Simulation summary

- CrBaIO₆ [P312]: DFT-r2SCAN O 2p orbital occupancy per atom 5.0, occupied O 2p band center relative to the valence band maximum -3.55 eV
- Al₂La₆N [Fm3̄m]: DFT-r2SCAN N 2p orbital occupancy per atom 3.7, occupied N 2p band centre relative to EF -3.92 eV
- Hf2Ni9Cu [P4/mmm]: DFT-r2SCAN Hf 5d orbital occupancy per atom 3.3, occupied Hf 5d band centre relative to EF -3.20 eV, Ni 3d orbital occupancy per atom 8.9, occupied Ni 3d band centre relative to EF -1.96 eV, Cu 3d orbital occupancy per atom 9.7, occupied Cu 3d band centre relative to EF -2.72 eV
- ThPbTl₂Se₄ [P2/m]: r²SCAN+rVV10 Th 6d orbital occupancy per atom 2.3, Th 5f orbital occupancy per atom 0.6, occupied Th 5f band center relative to the valence band maximum -1.71 eV, Se 4p orbital occupancy per atom 4.5, occupied Se 4p band center relative to the valence band maximum -2.37 eV